DFT results

When AlRh3Y [Pm-3m, no. 221] is calculated with DFT-PBEsol, the heat of formation is -0.3 eV/atom.
When HgAuAc [P-6m2, no. 187] is calculated with PBEsol with the coupling to phonons, the electronic specific heat coefficient γ is 5.55 mJ/(mol K²).